DFT results

* TlPO3 [P2_1/c], electron transport: HSE06 + spin-orbit coupling maximum PF/τ at 300 K 6.7 ×10¹⁰ W/(m K² s), maximum PF/τ at 600 K 15 ×10¹⁰ W/(m K² s), maximum PF/τ at 900 K 22 ×10¹⁰ W/(m K² s)
* Hf3Co8Au [P3m1]: DFT (r2SCAN) unsigned on-site spin magnetic moment (Hf, w/ SOC) 0.29 μB, total spin magnetization with SOC 10.45 μB per formula unit
* Cd4Te3Se [R3m], (10-116) surface, Cd4Te3Se termination above Cd4Te3Se, from the bulk band edges: r2SCAN+rVV10 surface ionization energy 5.5 eV
* Bi15Po2O16Cl15 [P4mm]: HSE06+D3 formation energy per atom -1.3 eV atom⁻¹
* RbIn(SeO4)2 [R-3]: hybrid DFT (HSE06) computed minimum direct band gap 5.14 eV, bandgap calculated with spin–orbit coupling (SOC) 4.99 eV
* Li5PuO6 [C2/m]: hybrid DFT (HSE06) computed minimum direct band gap 3.26 eV
* Y2PdPt [P2_1/m]: DFT (r2SCAN) N_4d(EF) of Y in states/(eV·Y atom) 0.82, N_4d(EF) of Pd in states/(eV·Pd atom) 0.10, N_5d(EF) of Pt in states/(eV·Pt atom) 0.13
* PrAuSn [P63mc]: DFT (r2SCAN) (remark: doubtful: the run may have ended in a false, metastable or unconverged electronic or spin state) electronic density of states near the Fermi level (within about 0.2 eV) 2.256 states/eV per atom, spin polarisation near the Fermi level 88.62 %, maximum spin magnetic moment on a single atom 2.263 μB
* Au2Ni3B2 [C2/m]: PET-OMat-S (machine-learned potential) (remark: without LO-TO splitting) highest-frequency Γ mode without LO–TO splitting 520 cm-1
* Sc2SeS [P-6m2], spin-orbit: if heavy: DFT (r2SCAN) smallest principal value of the phonon-limited resistivity tensor at 300 K 28.48 micro-ohm cm, maximum-to-minimum directional resistivity ratio 1.38, phonon contribution to the resistivity at 77 K from Ziman's formula with the r2SCAN functional and any spin-orbit coupling (SOC) correction 4.14 micro-ohm cm, r2SCAN phonon-limited temperature coefficient of resistivity α at 300 K with any correction for spin-orbit coupling 0.380 % per K, electron transport relaxation time τtr at 300 K (Drude model, r2SCAN, incl. any SOC correction) 12.5 fs, ħω_p (r2SCAN, incl. any SOC correction) 3.34 eV
* Ta4RhCu [Cmmm]: HSE03+SOC electronic density of states near the Fermi level (within about 0.2 eV) 0.745 states/eV per atom
* RbLiPuTe3 [Cmcm]: r2SCAN+rVV10 centroid of the occupied Te 5s PDOS (E_VBM = 0) -9.88 eV, n(Te 5p) per atom summed over filled states 4.6, centroid of the occupied Te 5p PDOS (E_VBM = 0) -1.44 eV
* LiMoO2 [P-1]: phonons at Γ and the response to a field (r2SCAN) zero-frequency dielectric constant ε(0) given to AMSET 19.4, polar phonon effective energy ħω_eff 66 meV
* GaAlSb2 [C2/m]: DFT-PBEsol formation energy per atom 0.0 eV atom⁻¹
* CaCu2GaAl [P4/nmm]: DFT (r2SCAN) formation energy per atom -0.3 eV atom⁻¹
* C6H9N3S2 [P2_1], +2.4% biaxial strain parallel to (001), zero out-of-plane strain: r2SCAN+D3(BJ) average nearest-neighbour interatomic distance 1.177 Å, min. S–1NN distance 1.676 Å, distance from S to its farthest first-shell neighbor 1.677 Å